Calculated properties

Compound & Symmetry & System & Theory & Remark & Result \\
\hline
monoclinic BaIn$_2$As$_2$ & P2/m, no. 10 & temperature: 300, bands: hse06, carriers: electrons, doping: 18 & phonons at Γ and the response to a field (r²SCAN) & - & static permittivity entered in the AMSET transport calculation 19.7; effective POP energy 19 meV \\
Sc3Au4Ga4 & Immm & - & r²SCAN & - & calculated fundamental gap including spin–orbit effects 0.00 eV \\
orthorhombic GaAl$_2$N$_3$ & Amm2, no. 38 & keeping the InAl$_2$N$_3$ lattice & GGA-PBEsol & - & hole effective mass m$_h$* harmonically averaged over directions 0.357 m₀ \\
Co23B6 & Fm-3m & at 300 K & r²SCAN & metallic, and in good metals electrons carry most of the heat; the lattice part leaves out scattering by electrons, so may be too high & κ$_e$ at 300 K (Wiedemann–Franz, PBEsol) 29 W/m-K; lattice thermal conductivity (k$_L$) 6.4 W/m-K; phonon thermal conductivity of the isotopically pure crystal 6.4 W/m-K; lattice thermal conductivity of a polycrystal with 100 nm grains 4.5 W/m-K; lattice component of thermal diffusivity 1.7 mm²/s; constant-volume heat capacity 3.66 MJ/(m³ K); anharmonic phonon line width in % of frequency (heat-capacity-weighted average) 0.89 \\
In3AsS3 & Cm & at 600 K & r²SCAN+rVV10 & - & a-axis κ$_{ph}$ within one 100 nm crystallite 0.77 W/m-K; b-axis κ$_{ph}$ within one 100 nm crystallite 1.2 W/m-K; κ$_L$ ∥ c (within one 100 nm grain) 0.58 W/m-K \\
LaF2I & R-3m & - & CHGNet 0.3.0+D3(BJ) (machine-learned potential) & - & frequency of the lowest Γ-point optical mode (negative values denote imaginary frequencies) 31.55 cm-1 \\
trigonal VFe$_4$Co & P3m1, no. 156 & - & r²SCAN & - & mass per unit volume 7.75 g/cm3; energy above the convex hull of competing phases 25 meV atom⁻¹; cohesive energy of the solid 4.80 eV per atom; total DOS at the Fermi energy 0.42 per eV per atom \\
cubic CaAg$_5$ & F$\bar{4}$3m, no. 216 & - & r²SCAN & - & Ag 4d orbital occupancy per atom 9.9; occupied Ag 4d band centre relative to E$_F$ -4.91 eV \\
largely disordered Pb on amorphous ZrO2 with 2 O/nm² between them & - & - & r²SCAN & a learned potential made the glass; this method failed its lab check & Φ$_m$,eff 4.412 eV \\
Zn$_{2}$Cs & Imma, #74 & - & r²SCAN & - & V/N 38.1 Å³ per atom \\
Au(111)–GeO$_2$(110) (rutile type) interface & - & - & r²SCAN+rVV10 & this method failed a lab check: a work of adhesion's change between two substrates & work of separation W$_{sep}$ 0.74 J/m2; interfacial work of adhesion (bounded above by 2γ of the metal) 0.74 J/m2; contact angle (CA) 113 deg \\
SrMg2V2O8 & I41cd & - & r²SCAN & - & elastic stiffness constant C$_{11}$ 162 GPa; elastic stiffness constant C$_{12}$ 64.0 GPa; elastic stiffness constant C$_{13}$ 55.3 GPa; elastic stiffness constant C$_{33}$ 145 GPa; elastic stiffness constant C$_{44}$ 57.8 GPa; elastic stiffness constant C$_{66}$ 45.5 GPa \\
triclinic RhPS$_4$ & P$\bar{1}$, no. 2 & - & r²SCAN+rVV10 & - & hull distance 81 meV atom⁻¹; cohesive energy of the solid 3.98 eV per atom; mass per unit volume 3.38 g/cm3 \\
tetragonal Hf$_2$MnCoIr$_2$Al$_2$ & P$\bar{4}$m2, no. 115 & - & r²SCAN & - & hafnium 5d density of states at the Fermi energy per eV per hafnium atom 0.27; manganese 3d density of states at the Fermi energy per eV per manganese atom 0.58; cobalt 3d density of states at the Fermi energy per eV per cobalt atom 0.16; iridium 5d density of states at the Fermi energy per eV per iridium atom 0.20; aluminum 3p density of states at the Fermi energy per eV per aluminum atom 0.16 \\
monoclinic CaPtH2F8 & C2/m & - & r²SCAN+rVV10 & - & calculated E$_g$^dir (with SOC) 3.01 eV \\
tetragonal KHCl$_2$ & I4/mcm, no. 140 & - & r²SCAN+rVV10 & - & K/G 1.82; longitudinal elastic wave velocity (v$_l$) 4.01 km/s; transverse speed of sound 2.26 km/s; Debye sound velocity v$_D$ 2.52 km/s; T$_{Debye}$ 265 K; minimum phonon thermal conductivity 0.59 W/m-K \\